First-principles data

Calculations on Mo₂AlSi₃ (#1) with r²SCAN yield a mean Mo Bader volume of 16.5 Å3, a mean Al Bader volume of 6.0 Å3 and a mean Si Bader volume of 14.4 Å3.

Calculations on Ba2Ni5Ge4 (C2/m) with r²SCAN yield a n(Ge 4p) per atom summed over filled states of 3.4 and an occupied Ge 4p band centre relative to EF of -3.10 eV.

With r²SCAN, we obtain for Sc₆TeSe₂S₃ (#12) a bare plasma frequency ωpl of 2.97 eV, a root-mean-square Fermi velocity of 3.82 ×10⁵ m/s, a ρ·λ of 24.1 ×10⁻¹⁶ Ω m², a smallest intraband plasma frequency of 1.74 eV, a max. plasma freq. of 3.44 eV and a ρλ product along the best axis of 18.5 ×10⁻¹⁶ Ω m².

With TM, we obtain for LuMn₂B₆ (#71) (remark: doubtful) a R at 589 nm of 53.39 %, an index of refraction at 589 nm of 2.632, an optical constant k at λ = 589 nm of 3.066, an index of refraction at 193 nm of 2.011 and an optical constant k at λ = 193 nm of 2.036.

With r2SCAN+U, we obtain for Mn₂O₃F (#38) a mean Mn Bader volume of 7.2 Å3, a mean O Bader volume of 11.6 Å3 and a mean F Bader volume of 10.9 Å3.

Calculations on BaAu₂Zn₉ (#141) with r²SCAN yield a bare plasma frequency ωpl of 3.63 eV, a root-mean-square Fermi velocity of 5.31 ×10⁵ m/s, a ρ·λ of 22.6 ×10⁻¹⁶ Ω m², a smallest intraband plasma frequency of 2.71 eV, a max. plasma freq. of 4.01 eV and a ρλ product along the best axis of 19.6 ×10⁻¹⁶ Ω m².

Calculations on LiBiPd₂O₄ (#129) with r2SCAN with spin–orbit coupling (remark: The undoped crystal's own electrons and holes change the coefficient by 10 μV/K or more up to 10¹⁸ per cm³ at 600 K and up to 10¹⁹ at 900 K, and the second set's often at heavier doping and lower temperature too. Those values, of which some even have their sign reversed, hang on the gap, and on giving electrons and holes the same relaxation time. r2SCAN usually makes a gap too narrow. HSE06 gives these bands a gap of 1.66 eV) yield a S (undoped, 300 K) of -328 μV K⁻¹, a S (undoped, 600 K) of -199 μV K⁻¹ and a S (undoped, 900 K) of -165 μV K⁻¹.

With r²SCAN, we obtain for YCu2Ga3 (P6/mmm) a Re εr at 633 nm wavelength of -6.3 and an imaginary relative permittivity (2nk) at 633 nm of 36.

Calculations on K₂Be(SO₄)₂·2H₂O (#14) with r²SCAN yield a ΔE_hull of 0.0 meV per atom, a cohesive energy per atom of 4.32 eV/atom and a theoretical density of 2.25 g/cm^3.

Calculations on Y₃Rh₉Sn₃Si₂ (#189) with r²SCAN yield a Re εr at 633 nm wavelength of 0.78 and an imaginary relative permittivity (2nk) at 633 nm of 20.

With r2SCAN+U, we obtain for MgMn(CO3)2 (R-3) a total magnetic moment per atom of 0.00 μB per atom.

With r²SCAN, we obtain for Ag₅PS₄Cl₂ (#38) a n(Ag 4d) per atom summed over filled states of 9.9, a centroid of the occupied Ag 4d PDOS (E_VBM = 0) of -2.76 eV, a n(P 3p) per atom summed over filled states of 2.8, a n(S 3p) per atom summed over filled states of 4.7, a centroid of the occupied S 3p PDOS (E_VBM = 0) of -3.18 eV and a n(Cl 3p) per atom summed over filled states of 5.6.

Calculations on Al₁₇O₂₁N₃ (#1) with r²SCAN yield a band gap pressure coefficient of 41.1 meV/GPa, a computed band gap volume deformation potential of -9.13 eV, a computed slope of the minimum direct gap vs. ln(V/V0) of -9.02 eV and a K of 222 GPa.

With r²SCAN, we obtain for Zr2PTe (R3m) a Zr 4d PDOS at EF (states/eV/Zr atom) of 0.87, a P 3p PDOS at EF (states/eV/P atom) of 0.072, a Te 5s PDOS at EF (states/eV/Te atom) of 0.021 and a Te 5p PDOS at EF (states/eV/Te atom) of 0.12.

Calculations on ThSe₂Cl₂ (#12) with r2SCAN+D3(BJ) yield an atomic volume of 29.6 A^3/atom.

Calculations on the (110) surface plane of Zr₂NbIn (#123) (9.9 Å thick film) with GGA-PBEsol yield a surface energy σ of 1.76 J/m2.

Calculations on the (100) surface plane of Ca₂MgSi₂O₇ (#14) (top layer a half layer of O, then Ca) with r²SCAN yield an occupied surface-state energy relative to the VBM of 0.60 eV, an offset of the empty surface band minimum below the bulk CBM of 0.24 eV and a half the trace of the surface stress tensor (tensile positive) of 2.8 N/m.

With r²SCAN, we obtain for Sc₂MgRh (#71) a R(450 nm) of 45 %, a R(550 nm) of 50 %, a R(633 nm) of 52 % and a R(650 nm) of 51 %.

With r²SCAN, we obtain for VNi3Ga2 (P4/mmm) a V 3d PDOS at EF (states/eV/V atom) of 1.08, a Ni 3d PDOS at EF (states/eV/Ni atom) of 0.57, a Ga 4s PDOS at EF (states/eV/Ga atom) of 0.039 and a Ga 4p PDOS at EF (states/eV/Ga atom) of 0.21.

With r²SCAN, we obtain for Y10Mn13C18 (I-43m) a computed E_gap of 0.00 eV.

With r²SCAN, we obtain for HfZr2N (Cmc21) a n(Hf 5d) per atom summed over filled states of 2.7, an occupied Hf 5d band centre relative to EF of -1.85 eV, a n(Zr 4d) per atom summed over filled states of 2.9, an occupied Zr 4d band centre relative to EF of -1.60 eV, a n(N 2p) per atom summed over filled states of 4.1 and an occupied N 2p band centre relative to EF of -4.89 eV.

Calculations on Ta₄Pt₅Ge₅ (#82) with r²SCAN yield a NN Ta–Pt separation of 2.55 angstrom and a NN Pt–Ge separation of 2.57 angstrom.

Calculations on RbPSe₆ (#29) (cell and ions relaxed in r2SCAN+rVV10) with LC-ωPBE yield a computed Eg^dir of 7.36 eV.

With r2SCAN with HSE06 band edges, we obtain for substitutional Cl on the O site in TeSeO₄ (#9) (4a position with (x, y, z) = (0.5, 0.25, 0.82)) an E(1+/1-) - E_VBM of 2.22 eV and an E_CBM - E(1+/1-) of 1.97 eV.